Within DFT (r2SCAN), monoclinic Cu₃As₄O₆F₆ in Cm, no. 8 is found to have a closest As–O contact distance of 1.79 angstrom, a closest Cu–F contact distance of 1.90 angstrom and a closest Cu–O contact distance of 1.95 angstrom.
Within DFT (r2SCAN), tetragonal BaSr₂Zn₃ in P4/mmm, no. 123 is found to have a closest Sr–Zn contact distance of 3.36 angstrom and a closest Ba–Zn contact distance of 3.52 angstrom.
Within r2SCAN+rVV10, monoclinic Cs₃Tb₂TmS₆ in C2/m, no. 12 is found to have a closest Tm–S contact distance of 2.73 angstrom, a closest Tb–S contact distance of 2.77 angstrom and a closest Cs–S contact distance of 3.44 angstrom.
Within DFT (r2SCAN), hexagonal Zr₄ZnInC₂ in P6̄m2, no. 187 is found to have a closest Zr–C contact distance of 2.29 angstrom, a closest Zr–Zn contact distance of 3.01 angstrom and a closest Zr–In contact distance of 3.18 angstrom.